ScNi2Si2 (I4/mmm); DFT (r2SCAN); resistivity rise at 300 K 0.39 % per K; resistivity at 77 K 2.0 μΩ cm; resistivity of 8nm wire along best of three axes at 300 K 18 μΩ cm; current weighted mean free path at 300 K 6.6 nm; Drude lifetime at 300 K 12 fs; electronic thermal conductivity by Wiedemann Franz at 300 K 46 W/(m K)
zeta′-Au5Sn; PBEsol + spin-orbit coupling; resistivity rise at 300 K 0.34 % per K; resistivity at 77 K 3.8 μΩ cm; resistivity of 8nm wire along best of three axes at 300 K 28 μΩ cm; current weighted mean free path at 300 K 8.5 nm; Drude lifetime at 300 K 8.4 fs; electronic thermal conductivity by Wiedemann Franz at 300 K 44 W/(m K)
rock-salt yttrium monobismuthide (Fm-3m, cubic); DFT (r2SCAN); resistivity rise at 300 K 0.35 % per K; resistivity at 77 K 4.8 μΩ cm; resistivity of 8nm wire along best of three axes at 300 K 99 μΩ cm; current weighted mean free path at 300 K 32 nm; Drude lifetime at 300 K 43 fs; electronic thermal conductivity by Wiedemann Franz at 300 K 28 W/(m K)
Hf2S (P-3m1); PBEsol + spin-orbit coupling; resistivity rise at 300 K 0.36 % per K; resistivity at 77 K 4.1 μΩ cm; resistivity of 8nm wire along best of three axes at 300 K 35 μΩ cm; current weighted mean free path at 300 K 12 nm; Drude lifetime at 300 K 19 fs; electronic thermal conductivity by Wiedemann Franz at 300 K 30 W/(m K)
hexagonal BaPt (P63/mmc, hexagonal); PBEsol + spin-orbit coupling; resistivity rise at 300 K 0.34 % per K; resistivity at 77 K 8.8 μΩ cm; resistivity of 8nm wire along best of three axes at 300 K 83 μΩ cm; current weighted mean free path at 300 K 16 nm; Drude lifetime at 300 K 31 fs; electronic thermal conductivity by Wiedemann Franz at 300 K 19 W/(m K)
orthorhombic LuRhAl (Pnma, orthorhombic); DFT (r2SCAN); resistivity rise at 300 K 0.35 % per K; resistivity at 77 K 7.2 μΩ cm; resistivity of 8nm wire along best of three axes at 300 K 34 μΩ cm; current weighted mean free path at 300 K 5.1 nm; Drude lifetime at 300 K 8.5 fs; electronic thermal conductivity by Wiedemann Franz at 300 K 19 W/(m K)
TiRhSi (Pnma); DFT (r2SCAN); resistivity rise at 300 K 0.38 % per K; resistivity at 77 K 16 μΩ cm; resistivity of 8nm wire along best of three axes at 300 K 100 μΩ cm; current weighted mean free path at 300 K 1.4 nm; Drude lifetime at 300 K 5.8 fs; electronic thermal conductivity by Wiedemann Franz at 300 K 6.4 W/(m K)
orthorhombic Y2Ni2Ga (Immm, orthorhombic); DFT (r2SCAN); resistivity rise at 300 K 0.35 % per K; resistivity at 77 K 5.3 μΩ cm; resistivity of 8nm wire along best of three axes at 300 K 24 μΩ cm; current weighted mean free path at 300 K 5.0 nm; Drude lifetime at 300 K 10 fs; electronic thermal conductivity by Wiedemann Franz at 300 K 24 W/(m K)